First-principles data

* PbSn2Br6 (space group R-3m): r2SCAN+rVV10 ΔH$_{f}$ -0.86 eV per atom
* monoclinic C$_{12}$H$_{10}$N$_{4}$O$_{2}$ (space group P2$_{1}$/c): r2SCAN+rVV10 electron effective mass m* 2.70 m0